We ran GGA-PBE on rock-salt ScN [Fm-3m] and found that its volume of the conventional unit cell is 91.50 Å³ and its number of formula units Z is 4.